{"formula": "monoclinic CsKHgBr4", "sg": "P21/m", "xc": "HSE06", "theoretical minimum vertical gap between the valence and conduction bands [eV]": 3.47, "theoretical band gap with SOC [eV]": 3.39, "theoretical E_g^dir (with SOC) [eV]": 3.39}
{"formula": "BaCoPuO5", "sg": "C2/c", "xc": "HSE06", "theoretical minimum vertical gap between the valence and conduction bands [eV]": 2.19}
{"formula": "ZnScInS3", "sg": "Cmcm", "xc": "HSE06", "theoretical minimum vertical gap between the valence and conduction bands [eV]": 2.37, "theoretical band gap with SOC [eV]": 2.05}
{"formula": "rhombohedral C12H30N2O7", "sg": "R3", "xc": "r2SCAN+rVV10", "theoretical minimum vertical gap between the valence and conduction bands [eV]": 5.52}
{"formula": "orthorhombic La3AsSe6", "sg": "Cmc21", "xc": "HSE06", "theoretical minimum vertical gap between the valence and conduction bands [eV]": 2.27, "theoretical band gap with SOC [eV]": 2.01}
{"formula": "monoclinic Na2AgUCl8", "sg": "P2/m", "xc": "HSE06", "theoretical minimum vertical gap between the valence and conduction bands [eV]": 1.74}
{"formula": "monoclinic Hg2Cr2O8·H2O", "sg": "C2/c", "xc": "HSE06", "theoretical minimum vertical gap between the valence and conduction bands [eV]": 3.50, "theoretical band gap with SOC [eV]": 3.41, "theoretical E_g^dir (with SOC) [eV]": 3.46}
{"formula": "cubic Mg6HfO8", "sg": "Fm-3m", "xc": "HSE06", "theoretical minimum vertical gap between the valence and conduction bands [eV]": 6.23, "theoretical band gap with SOC [eV]": 6.14, "theoretical E_g^dir (with SOC) [eV]": 6.17}